- 4H SiC(0001)A on Cu₂O(111) [Pn3̄m]: r²SCAN+rVV10 with HSE06 band edges VBO (SiC relative to Cu₂O) -0.243 eV, CBO (SiC relative to Cu₂O) 0.946 eV
- BaSr₂ZnSi₂O₈ in P3̄m1, #164: GGA-PBEsol bulk modulus 111 GPa
- Zr₆TiBi₂ in P6̄2m, #189: r²SCAN+SOC formation energy -0.3 eV/atom
- Hf₃TiSn₂C₂ in P3m1, #156: r2SCAN meta-GGA Hf 5d orbital occupancy per atom 3.0, Ti 3d orbital occupancy per atom 2.8, centroid of the occupied Ti 3d PDOS (E_F = 0) -2.50 eV, Sn 5s orbital occupancy per atom 1.4, centroid of the occupied Sn 5s PDOS (E_F = 0) -7.86 eV, Sn 5p orbital occupancy per atom 2.8
- caesium magnesium phosphate in P2₁/c, #14: r2SCAN meta-GGA phonon cut-off frequency ν_max 1175 cm-1, highest zone-center longitudinal optical phonon frequency 1175 cm-1, arithmetic mean of the phonon frequencies 431 cm-1, equivalent Debye temperature for the first phonon frequency moment 827 K, widest phononic band gap 337 cm-1, ZPE 80.1 meV atom⁻¹
- NbPt₁₂Ga₃ in P4/mmm, #123: r2SCAN meta-GGA NN Pt–Ga separation 2.69 Å, NN Nb–Pt separation 2.76 Å, smallest platinum–platinum separation d_min 2.76 Å
- Rb2CeBr8 in C2/m: HSE06 hybrid DFT calculated smallest direct gap 2.21 eV, calculated E_gap with SO coupling 2.10 eV
- scheelite-type YVO4 in I41/a: rSCAN (remark: doubtful) electron effective mass 3.17 mₑ
- hafnium(IV) silicate in I4₁/amd, #141, oxygen-site boron (B_O): DD-RSH-CAM (remark: further charges may be stable) 300 K emission peak width (FWHM) for capture of a VBM hole by the 0 charge state 0.94 eV
- C₂₁H₁₀BrClMnNO₄ in P1̄, #2: r²SCAN+rVV10 NN Mn–Br separation 2.52 Å
- HfTi₂Pd₄Sb₄ in I4̄2m, #121, temperature: 300 K: r2SCAN meta-GGA phonon thermal conductivity in the a direction inside one 100 nm grain 4.0 W m⁻¹ K⁻¹, phonon thermal conductivity in the b direction inside one 100 nm grain 4.0 W m⁻¹ K⁻¹, intragrain lattice thermal conductivity along c for a grain size of 100 nm 3.9 W m⁻¹ K⁻¹
- Cs₂SeS₂ in Cmc2₁, #36: r²SCAN+rVV10 convex hull distance ΔE_hull 0.0 meV atom⁻¹, cohesive energy per atom 3.11 eV/atom, ρ 3.99 g cm⁻³
- CoVO₃ in P1̄, #2: r²SCAN+U calculated smallest direct gap 1.36 eV
- Y₆BiSb₂As₃ in C2/m, #12: r²SCAN+rVV10 Y 4d orbital occupancy per atom 1.9, Bi 6s orbital occupancy per atom 1.6, centroid of the occupied Bi 6s PDOS (E_F = 0) -10.63 eV, Bi 6p orbital occupancy per atom 3.8, centroid of the occupied Bi 6p PDOS (E_F = 0) -2.01 eV, Sb 5s orbital occupancy per atom 1.5
- Pt₃Al in P4/mbm, #127: optB88-vdW density of states within about 0.4 eV of the Fermi energy 0.539 states/eV per atom
- CoPtNi₂GeSi in P4mm, #99: MACE-MPA-0 (machine-learned potential) max. Γ phonon freq. (computed cell) 354.6 cm-1
- MgRh₂O₄(110) [Fd3̄m] on ZrS₃(001) [P2₁/m]: r²SCAN+rVV10 with HSE06 band edges VBO (MgRh₂O₄ relative to ZrS₃) 0.44 eV, CBO (MgRh₂O₄ relative to ZrS₃) 1.59 eV
- GeRuS in Pmn2₁, #31, temperature: 300 K: r2SCAN meta-GGA median free path of the heat carriers 94 nm, median v_g of heat-carrying phonons 3.4 km/s, median relaxation time of heat-carrying phonons 25 ps
- NdFe₄Al₈ in I4/mmm, #139, (1 0 0) slab: r2SCAN meta-GGA γ_surf 1.6 J/m2
- chalcopyrite lithium aluminum ditelluride, lithium-site nickel (Ni_Li): r²SCAN+rVV10 with HSE06 band edges (remark: further charges may be stable) number of unpaired spins in charge state +1 2, number of unpaired spins in charge state 0 1, number of unpaired spins in charge state -1 0.00
- NiFeV4O12 in C2: r²SCAN+U magnetization 0.29 T
- Ba₃Sn₂ in P4₃2₁2, #96, tin-site boron (B_Sn): HSE06 hybrid DFT (remark: further charges may be stable) (0/+) CTL above the VBM 0.31 eV, (0/+) CTL below the CBM 0.44 eV, (-/0) CTL above the VBM 0.53 eV, (-/0) CTL below the CBM 0.23 eV
- LaCaSi₄ in P6/mmm, #191: HSE06 hybrid DFT calculated VBM–CBM gap 0.0 eV
- C₈H₈Br₂CoN₂S₂ in C2/c, #15: r²SCAN+rVV10 V_zz(Br) 17.4 ×10²¹ V/m², asymmetry parameter η of the Br EFG tensor 0.17, size of the Br NMR quadrupolar coupling C_Q 130 MHz, highest NQR transition frequency for Br 65.4 MHz
- CsRbThBaS₄ in P2/m, #10, in the unit cell of CsRbThPbS₄: HSE06 hybrid DFT mean nearest-neighbour distance 2.970 Å, avg. NN distance at the Ba site (6 neighbors) 3.080 Å
- VFeZn in I4mm, #107: r2SCAN meta-GGA V_zz(Zn) -3.03 ×10²¹ V/m², asymmetry parameter η of the Zn EFG tensor 0.00, size of the Zn NMR quadrupolar coupling C_Q 8.93 MHz, highest NQR transition frequency for Zn 2.68 MHz
- TiFeCuSn in F4̄3m, #216: r2SCAN meta-GGA L* 73, redness (a*) -1, b* value -2, C* value in CIELAB color space 2
- Cd₃ZnS₂Se₂ in Amm2, #38, (0 1 0) slab, film 10.5 angstroms in thickness: HSE06 hybrid DFT (remark: doubtful: it includes the strain energy of another functional's geometry) γ_surf 0.3 J/m2
- Nb₆WAl in Amm2, #38: r2SCAN meta-GGA smallest niobium–niobium separation d_min 2.78 Å, NN Nb–W separation 2.80 Å, NN Nb–Al separation 2.83 Å
- CuAuAl₂Te₄ in I4̄, #82: r²SCAN+rVV10 formation energy -0.3 eV/atom
- palladous sulfate in P4₂/m, #84, temperature: 300 K: r2SCAN meta-GGA phonon frequency at 50% of cumulative κ_lat (grain size 100 nm) 92 cm-1, phonon frequency at 90% of cumulative κ_lat (grain size 100 nm) 186 cm-1
- TiRuW2N4 in Amm2: r2SCAN meta-GGA ρ 11.77 g cm⁻³, mean nearest-neighbour distance 2.113 Å, length of lattice vector a 2.850 Å, cell parameter along the b axis 5.655 Å, unit cell dimension c 10.03 Å, avg. NN distance at the Ru site (6 neighbors) 2.305 Å